Calculations on CoNiCu3 [I4mm] with PBEsol yield a unit cell volume of 109.3 Å³ and a number of formula units Z of 2.
With r²SCAN, we obtain for ZnHfRuO6 [P321] a unit cell volume (27 atoms) of 298.9 Å³.
With PBE, we obtain for the barium ruthenium vanadium oxide Ba2RuVO6 [P4/mmm, No. 123] a unit cell volume (10 atoms) of 128.7 Å³ and a volume per atom of 12.87 Å³.
Calculations on ScZrNbSi3O12 [I41md, No. 109] with r2SCAN0 yield a unit cell volume (Z = 4) of 748.1 Å³ and a volume per atom of 10.39 Å³.
Calculations on the zinc hafnium oxide Zn2HfO4 [Cmmm, No. 65] with OFR2 yield a unit cell volume of 164.2 Å³ and a number of formula units Z of 2.
Calculations on the vanadium titanium tantalum carbide VTiTaC3 [Imm2, No. 44] with r²SCAN yield a unit cell volume of 121.6 Å³ and a number of atoms in the cell of 12.
With PBEsol, we obtain for the magnesium mercury zinc selenide MgHg2ZnSe4 [I-42m, No. 121] a unit cell volume of 848.3 Å³, a number of formula units Z of 4 and a volume per atom of 26.51 Å³.
With r2SCAN+U, we obtain for the strontium nickel osmium oxide Sr16Ni15OsO48 [Cm, No. 8] a unit cell volume (160 atoms) of 1952 Å³.